DFT results

CdGaSbS in R3m was studied in CAM-B3LYP, where its theoretical direct band gap equals 3.393 eV.

ordered Mg$_{0.5}$Zn$_{1.5}$OS in Pmm2 was studied in HISS, where its average electron effective mass equals 0.36 m_e.

Within r2SCAN, Ta$_{2}$PtSn$_{3}$ in P4/mmm (remark: the magnetic order is undecided) is found to have a net magnetization of 0.00 T, an absolute DOS spin polarization at E$_{F}$ of 0.00 % and a lowest energy among non-FM spin configurations, referenced to FM of -1 meV per magnetic atom.

Within r2SCAN+rVV10, Rb$_{3}$TeSe$_{2}$ in P-62m is found to have a nearest-neighbour spacing d(Se–Se) of 2.43 angstrom, a nearest-neighbour spacing d(Te–Te) of 2.78 angstrom and a nearest-neighbour Rb–Se distance of 3.40 angstrom.

Within r2SCAN+rVV10, the 119Sn Mössbauer spectrum of Zr4SnTe5 in C2/m is found to have a δ(Sn) relative to CaSnO$_{3}$ or SnO$_{2}$ of 1.88 mm/s, a Sn quadrupole splitting of 0.12 mm/s, an EFG tensor eigenvalue V$_{zz}$ for Sn of -1.49 ×10²¹ V/m² and an EFG asymmetry parameter η at the Sn site of 0.15.

ScPt3 on In2AsP(001) was studied in r2SCAN, where its interface energy per unit area equals 0.55 J/m².

Within r2SCAN+rVV10, Ba2AsSe4 in P21/m is found to have a formation energy of -1.41 eV per atom.

Within HSE06+BSE, MgY$_{2}$O$_{4}$ in Cmcm is found to have a binding energy of the first direct exciton of 0.543 eV and a real part of the complex refractive index at 589 nm with excitonic effects of 2.070.